Simulation summary

Crystal; Theory; Remark; n-type Schottky barrier [eV]; p-type Schottky barrier [eV]
1L-WS2 in contact with ZrN (100); r²SCAN+rVV10 with HSE06 band edges; this method failed a lab check: a barrier's change between two contacts, against spectra; 0.214; 1.85